Calculated properties

r2SCAN+rVV10 predicts that Ta4Ru (space group I4/m) has a total spin moment of 0.00 μB/formula unit.

DFT-LDA predicts that Ca2MnI6 (space group P-31m) (remark: another spin order may be lower) has a total spin moment of 5.00 μB/formula unit.

r2SCAN+rVV10 gives RbCu2TaO5 (space group P4/mmm) a total spin moment of 0.00 μB/formula unit.

r²SCAN gives BaB2O2(OH)2 (space group C2/m) a total spin moment of 0.00 μB/formula unit.

optB86b-vdW gives SrPdMnSiGe (space group C2) (remark: another spin order may be lower) a total spin moment of 2.86 μB/formula unit.

r²SCAN predicts that V2Ag3Au5 (space group Amm2) (remark: another spin order may be lower) has a total spin moment of 4.85 μB/formula unit.

optB86b-vdW gives stannite Cu2CoSnS4 (remark: in its own antiferromagnetic order) a total spin moment of 0.00 μB/formula unit.

r²SCAN predicts that NdNiRu (space group Imma) (remark: 4f moments left out; the magnetic order is undecided) has a total spin moment of 0.17 μB/formula unit.